First-principles data

At the PBE level, TiNbO4 in I-4m2, #119 shows a unit cell volume (12 atoms) of 150.8 Å³ and a volume per atom of 12.57 Å³. According to r2SCAN+U, Ba2CrWO6 in I4/mmm, #139 has a cell volume (20 atoms) of 275.8 Å³. According to PET-OMat-S (machine-learned potential), Pd4Cu in I4/mmm, #139 has a unit cell volume of 146.4 Å³ and a number of formula units Z of 2. According to HSE06, HgZn2SSe2 in Imm2 has a cell volume V of 287.9 Å³ and a number of atoms in the cell of 12. According to PET-OMat-S+D3(BJ) (machine-learned potential), K4PbCS in R3m, #160 has a cell volume V (hexagonal axes) of 733.2 Å³ and a number of formula units Z of 3. According to PET-MAD-S 1.6 (machine-learned potential), CsRbAu2Cl2F4 in Cm, #8 has a volume of the unit cell of 507.2 Å³ and a number of atoms in the cell of 20. At the r2SCAN level, SrNi2Zn3 in Cmcm, #63 shows a cell volume V of 404.4 Å³ and a number of atoms in the cell of 24. According to PBE, SrLaO2I in Cmcm has a cell volume (20 atoms) of 504.4 Å³ and a volume per atom of 25.22 Å³. At the SevenNet-l3i5 (machine-learned potential) level, Pb3Hg2S5 in C2/m, #12 shows a conventional cell volume (20 atoms) of 510.8 Å³. At the PET-OMAD-S (machine-learned potential) level, Ru2MoGe2Si4 in Cm, #8 shows a volume of the conventional unit cell (18 atoms) of 251.7 Å³. According to r2SCAN, Zr4Ir in I4/m, #87 has a unit cell volume of 208.3 Å³ and a number of formula units Z of 2. According to r2SCAN, ScPaHf23Si7O64 in P1 has a unit cell volume (Z = 1) of 1029 Å³ and a volume per atom of 10.72 Å³.